compound & symmetry & theory & volume [Å³/atom] \\
\hline
MgZn₂Se₃ & #119 & WC & 24.2 \\